crystal & symmetry & case & functional & remark & result \\
\hline
Rb$_3$ScSe$_6$U$_2$ & C2/m & - & r2SCAN+rVV10 & - & CBM effective mass 0.34 m₀ \\
amorphous HfSiO4 & - & interstitial Ni & HSE06 & this method missed its lab check; a learned potential made the glass & σ[ε$_{vert}$(+2→+1) − E$_{VBM}$] over sites 0.44 eV; σ[ε$_{vert}$(+1→+2) − E$_{VBM}$] over sites 0.43 eV; σ[ε$_{vert}$(0→+1) − E$_{VBM}$] over sites 0.54 eV \\
K$_2$O$_{12}$RuW$_3$ & R$\bar{3}$m & - & r²SCAN & - & m*$_{DOS}$ (electrons) 2.7 m₀; N$_c$ at 300 K 1.1e+20 cm^-3; energy of the next same-spin conduction band above the lowest conduction band 0.00 eV; effective mass (holes) 4.0 m₀; valence band DOS mass 3.0 m₀; 300 K effective density of valence-band states N$_V$ 1.3e+20 cm^-3 \\
As$_2$BaPt$_2$Sr & P$\bar{3}$m1 & - & r2SCAN+rVV10 & - & total DOS at the Fermi energy calculated with SOC 0.68 per eV per atom \\
CsI$_6$ScTl$_2$ & R3 & - & r2SCAN+rVV10 & - & Sc NQCC (absolute value) 1.28 MHz; position of the highest-frequency peak in the scandium NQR spectrum 0.274 MHz \\
Mg$_6$O$_8$VZn & P4/mmm & at 600 K & r2SCAN+U & - & lattice heat conductivity 11 W/m-K; monoisotopic lattice thermal conductivity 11 W/m-K; lattice contribution to the thermal conductivity with 100 nm grains 6.3 W/m-K; lattice heat diffusivity 2.6 mm²/s; isochoric heat capacity Cv 4.06 MJ/(m³ K); heat-capacity-weighted mean anharmonic linewidth relative to frequency (%) 3.1 \\
Pd8In2Se & Immm & - & r²SCAN & - & unscreened plasma energy of the conduction electrons 4.02 eV; minimum principal-axis bare plasma energy ħω_p,min 3.34 eV; localised surface plasmon Q factor (−ε$_1$/ε$_2$) for 633 nm light 0.34; total solar absorptance of an opaque surface 39 %; light transmittance τ$_v$ of a 10 nm layer 26 %; width of the energy range where the principal components of Re ε differ in sign 0.00 eV \\
MnAlF5 & Cmcm & - & r2SCAN+U & - & modulus of rigidity (G) 41 GPa; modulus of elasticity in tension 109 GPa \\
Ru$_9$Sb$_8$Zn$_7$ & Fm$\bar{3}$m & - & r²SCAN & - & unscreened plasma energy of the conduction electrons 2.02 eV; first (lowest) plasmon energy 19.62 eV; total solar absorptance of an opaque surface 53 %; light transmittance τ$_v$ of a 10 nm layer 27 %; ⟨ε$_2$^inter⟩ (800–2500 nm) 24 \\
chalcopyrite CuGaSe$_2$ & - & - & r2SCAN+D4 & - & polycrystalline shear modulus G 32.4 GPa; isotropic modulus of elasticity E 84.6 GPa; orientation-averaged Poisson's ratio 0.306; elastic modulus C$_{11}$ 99.3 GPa; elastic modulus C$_{12}$ 58.7 GPa; elastic modulus C$_{13}$ 59.5 GPa \\
Bi$_{15}$InNb$_{16}$O$_{64}$ & P1 & - & r²SCAN & - & E$_f$ -2.30 eV atom⁻¹ \\
Cl$_6$GeK$_2$Sr & R3 & - & r2SCAN+rVV10 & - & CBM effective mass 1.60 m₀ \\